Simulation summary

Calculations on cubic Be2Si (Fm-3m) with LAK yield a unit cell volume of 147.5 Å³ and a number of formula units Z of 4.

Calculations on monoclinic LiSm2YTe5 (C2/c) with r2SCAN meta-GGA yield a unit cell volume of 4838 Å³ and a number of formula units Z of 16.

With r²SCAN+SOC, we obtain for monoclinic HfMoGe4 (C2/m) a unit cell volume (Z = 2) of 196.7 Å³ and a volume per atom of 16.39 Å³.

Calculations on cubic YHg (Pm-3m) with r2SCAN meta-GGA yield a unit cell volume (Z = 1) of 50.91 Å³.

Calculations on cubic HfFe4Ag (F-43m) with PET-OMat-S (machine-learned potential) yield a unit cell volume (24 atoms) of 329.3 Å³.

Calculations on orthorhombic LuNiGa2 (Cmcm) with HSE06 hybrid DFT yield a unit-cell volume of 264.4 Å³, a number of atoms in the cell of 16 and a volume per atom of 16.53 Å³.

With PET-OMat-S (machine-learned potential), we obtain for orthorhombic VSn2 (Fddd) a unit cell volume of 983.4 Å³, a number of atoms in the cell of 48 and a volume per atom of 20.49 Å³.

Calculations on triclinic SbBrCl2F6 (P-1) with r²SCAN+D4 yield a volume of the conventional unit cell of 375.2 Å³ and a number of formula units Z of 2.

With DFT (PBE), we obtain for orthorhombic V11Ga2Al3 (Cmm2) a conventional cell volume of 445.1 Å³ and a number of atoms in the cell of 32.

Calculations on monoclinic AgAlTeS (Cc) with HSE06 hybrid DFT yield a cell volume (Z = 4) of 412.0 Å³.

With MACE-MPA-0 (machine-learned potential), we obtain for La4Se7S (P1) a unit-cell volume of 308.7 Å³ and a number of formula units Z of 1.

Calculations on wurtzite gallium arsenide (P6_3mc) with DFT (PBE) yield a volume of the conventional unit cell of 95.94 Å³ and a number of atoms in the cell of 4.

Calculations on protoenstatite (magnesium metasilicate) with r2SCAN meta-GGA yield a conventional cell volume of 430.0 Å³ and a number of atoms in the cell of 40.

Calculations on cubic MoMnFe4 (F-43m) with r2SCAN meta-GGA yield a unit cell volume of 306.7 Å³, a number of formula units Z of 4 and a volume per atom of 12.78 Å³.

With DFT (PBEsol), we obtain for monoclinic Ag2ZnGeSSe3 (Cm) a volume of the conventional unit cell (16 atoms) of 373.6 Å³.

With revPBE, we obtain for trigonal CoNiPI (P3m1) (remark: doubtful: it relaxed to a cell whose proportions differ from the given one's by over 8%) a unit cell volume (Z = 1) of 97.77 Å³.

Calculations on triclinic C24H18Cl4Mn2N12 (P-1) with r²SCAN+rVV10 yield a conventional cell volume (Z = 1) of 687.0 Å³.

Calculations on Be2Ta (Fd-3m) with r2SCAN meta-GGA yield a volume of the unit cell of 275.6 Å³, a number of formula units Z of 8 and a volume per atom of 11.49 Å³.

With MACE-MPA-0 (machine-learned potential), we obtain for Na2AgBi3ZrS8 (C2/m) a volume of the conventional unit cell of 745.1 Å³ and a number of formula units Z of 2.

Calculations on triclinic FrZnBP2O8 (P-1) with r2SCAN meta-GGA yield a unit-cell volume of 383.8 Å³ and a number of atoms in the cell of 26.

With r²SCAN+rVV10, we obtain for trigonal CdSe (cadmium selenide) (P3_221) a volume of the unit cell of 145.1 Å³ and a number of formula units Z of 3.

Calculations on trigonal CoNi3Sn2 (P-3m1) with HSE06 hybrid DFT yield a unit cell volume of 80.25 Å³ and a number of atoms in the cell of 6.

With HSE06 hybrid DFT, we obtain for Cu3Pt (Pm-3m) a cell volume (4 atoms) of 51.21 Å³ and a volume per atom of 12.80 Å³.

Calculations on cubic Cu4Zr3Pd (Im-3m) with EAM (force field) yield a unit-cell volume of 250.0 Å³ and a number of atoms in the cell of 16.

Calculations on orthorhombic Ti2GeO2 (Pnma) with r2SCAN meta-GGA yield a volume of the unit cell of 241.2 Å³, a number of atoms in the cell of 20 and a volume per atom of 12.06 Å³.

Calculations on cubic AuCdSb (F-43m) with PET-OMat-S (machine-learned potential) yield a cell volume V (12 atoms) of 301.0 Å³.

Calculations on orthorhombic MnPd3Cu4 (Immm) with MACE-MPA-0 (machine-learned potential) yield a volume of the unit cell (16 atoms) of 218.7 Å³.

Calculations on tetragonal La2TiNbGe2 (P-4m2) with HSE06 hybrid DFT yield a conventional cell volume of 143.0 Å³ and a number of atoms in the cell of 6.

Calculations on cubic YC12 (Fm-3m) with r2SCAN meta-GGA yield a unit cell volume (Z = 4) of 375.1 Å³ and a volume per atom of 7.214 Å³.

With r2SCAN meta-GGA, we obtain for hexagonal PrPdSb (P-6m2) a volume of the conventional unit cell of 75.18 Å³ and a number of formula units Z of 1.

Calculations on cubic In4Bi3As (Pm-3m) with r²SCAN+rVV10 yield a volume of the unit cell of 227.5 Å³ and a number of formula units Z of 1.

With r2SCAN meta-GGA, we obtain for cubic PbSi3C4 (P-43m) a conventional cell volume of 95.60 Å³ and a number of atoms in the cell of 8.